First-principles data

Crystal & Symmetry & Case & Method & Remark & Result \\
\hline
C$_8$H$_8$OSe$_2$ & P$\bar{1}$, No. 2 & at a pressure of 2 GPa & DD-r2SCANH & - & theoretical smallest valence-to-conduction band gap at the same k-point 3.442 eV \\
Sr2Pt3Au4 & Fmmm & - & r²SCAN & elastically unstable & C$_{11}$ 171 GPa; C$_{12}$ 80.0 GPa; C$_{13}$ 60.2 GPa; C$_{22}$ 175 GPa; C$_{23}$ 77.1 GPa; C$_{33}$ 193 GPa \\
BaFe$_2$P$_2$ & I4/mmm, No. 139 & - & r²SCAN & - & Curie–Weiss temperature -1460 K \\
LiAu$_3$ & Pm$\bar{3}$m, No. 221 & - & r²SCAN & - & imaginary part of the interband dielectric function at 0.5 eV 137; imaginary part of the interband dielectric function at 0.75 eV 80; imaginary part of the interband dielectric function at 1 eV 45; imaginary part of the interband dielectric function at 1.25 eV 20; imaginary part of the interband dielectric function at 1.5 eV 9.4; imaginary part of the interband dielectric function at 2 eV 3.5 \\